PBEsol gives Co2PdPt5 (I4/mmm) a Poisson's ratio νH in the Hill approximation of 0.323, a longitudinal sound velocity vl (polycrystalline) of 4.706 km/s, a speed of sound (shear waves, polycrystal) of 2.406 km/s and a θD from the mean sound velocity of 333.1 K. PBEsol gives Ba2O6PdZr (Fm-3m) a Poisson's ratio νH in the Hill approximation of 0.254, a longitudinal sound velocity vl (polycrystalline) of 6.498 km/s, a speed of sound (shear waves, polycrystal) of 3.732 km/s and a θD from the mean sound velocity of 518.0 K. PBEsol gives Au7Cu (Fm-3m) a Poisson's ratio νH in the Hill approximation of 0.425, a longitudinal sound velocity vl (polycrystalline) of 3.382 km/s, a speed of sound (shear waves, polycrystal) of 1.223 km/s and a θD from the mean sound velocity of 162.7 K. r2SCAN predicts that H6Rb3Rh (Fm-3m) has a Poisson's ratio νH in the Hill approximation of 0.246, a longitudinal sound velocity vl (polycrystalline) of 3.535 km/s, a speed of sound (shear waves, polycrystal) of 2.051 km/s and a θD from the mean sound velocity of 266.6 K. r2SCAN gives CaLu2O4 (Fd-3m) a Poisson's ratio νH in the Hill approximation of 0.325, a longitudinal sound velocity vl (polycrystalline) of 5.258 km/s, a speed of sound (shear waves, polycrystal) of 2.678 km/s and a θD from the mean sound velocity of 362.7 K. PBEsol gives TaMo2 (Fd-3m) a Poisson's ratio νH in the Hill approximation of 0.395, a longitudinal sound velocity vl (polycrystalline) of 5.124 km/s, a speed of sound (shear waves, polycrystal) of 2.139 km/s and a θD from the mean sound velocity of 282.2 K. PBEsol predicts that O6Si2Ti (C2) (remark: doubtful: two programs disagree under PBEsol) has a Poisson's ratio νH in the Hill approximation of 0.064. MACE-MPA-0 (machine-learned potential) predicts that LaSi3 (Pm-3m) has a Poisson's ratio νH in the Hill approximation of 0.295, a longitudinal sound velocity vl (polycrystalline) of 5.409 km/s, a speed of sound (shear waves, polycrystal) of 2.917 km/s and a θD from the mean sound velocity of 356.9 K. r2SCAN gives AlCoCuNi (Pmmm) a Poisson's ratio νH in the Hill approximation of 0.310, a longitudinal sound velocity vl (polycrystalline) of 5.906 km/s, a speed of sound (shear waves, polycrystal) of 3.098 km/s and a θD from the mean sound velocity of 459.9 K. GAM gives Mn3Ru (Pm-3m) (remark: doubtful) a Poisson's ratio νH in the Hill approximation of 0.253, a longitudinal sound velocity vl (polycrystalline) of 7.043 km/s, a speed of sound (shear waves, polycrystal) of 4.049 km/s and a θD from the mean sound velocity of 593.8 K. r2SCAN gives BaSrSi (F-43m) a Poisson's ratio νH in the Hill approximation of 0.274, a longitudinal sound velocity vl (polycrystalline) of 3.602 km/s, a speed of sound (shear waves, polycrystal) of 2.011 km/s and a θD from the mean sound velocity of 194.7 K. HSE06 gives BiCu4Mg (F-43m) a Poisson's ratio νH in the Hill approximation of 0.338. PBEsol predicts that AgLaSn (F-43m) has a Poisson's ratio νH in the Hill approximation of 0.311, a longitudinal sound velocity vl (polycrystalline) of 3.850 km/s, a speed of sound (shear waves, polycrystal) of 2.018 km/s and a θD from the mean sound velocity of 223.4 K. LDA gives C15 HfW2 a Poisson's ratio νH in the Hill approximation of 0.332, a longitudinal sound velocity vl (polycrystalline) of 4.653 km/s, a speed of sound (shear waves, polycrystal) of 2.331 km/s and a θD from the mean sound velocity of 299.9 K. HSE06 gives CTaTi3 (Pm-3m) a Poisson's ratio νH in the Hill approximation of 0.309, a longitudinal sound velocity vl (polycrystalline) of 6.157 km/s, a speed of sound (shear waves, polycrystal) of 3.236 km/s and a θD from the mean sound velocity of 438.1 K. PBEsol predicts that Al2TaTi (Cmmm) has a Poisson's ratio νH in the Hill approximation of 0.286, a longitudinal sound velocity vl (polycrystalline) of 5.726 km/s, a speed of sound (shear waves, polycrystal) of 3.134 km/s and a θD from the mean sound velocity of 412.5 K.